Computed values

- zircon-type YVO₄: DD-r2SCANH calculated band-gap energy 5.56 eV; vs measured: band gap = 3.7 eV (phosphor host, Eu activated)
- V₃Al in Pm3̄n: DFT-r2SCAN mean Bader basin volume V_Bader of V 13.7 Å^3, mean Bader basin volume V_Bader of Al 15.7 Å^3
- FeCo3 in Pmma: r2SCAN with spin–orbit coupling spin magnetization μ₀M 2.24 T
- ScNbCo₂Bi₂ in Pmn2₁: r2SCAN with spin–orbit coupling (remark: The undoped crystal's own electrons and holes change the coefficient by 10 μV/K or more up to 10¹⁹ per cm³ at 900 K, and the second set's often at heavier doping and lower temperature too. Those values hang on the gap, and on giving electrons and holes the same relaxation time. HSE06 gives these bands a gap of 1.01 eV) intrinsic σ/τ along the a axis at 600 K 0.0042 ×10¹⁸ per Ω m s, intrinsic σ/τ along the a axis at 900 K 0.11 ×10¹⁸ per Ω m s, ratio of b-axis electrical conductivity to relaxation time at 600 K without doping 0.00094 ×10¹⁸ per Ω m s, ratio of b-axis electrical conductivity to relaxation time at 900 K without doping 0.030 ×10¹⁸ per Ω m s, intrinsic electrical conductivity in the c direction divided by the relaxation time at 600 K 0.0026 ×10¹⁸ per Ω m s, intrinsic electrical conductivity in the c direction divided by the relaxation time at 900 K 0.074 ×10¹⁸ per Ω m s